DFT results

Formula, Space group, System, Method, Remark, Total energy referenced to the ferromagnetically initialised calculation [meV per V atom]
VIn₃O₆, No. 146, spin polarisation off, PBEsol, doubtful, 415.7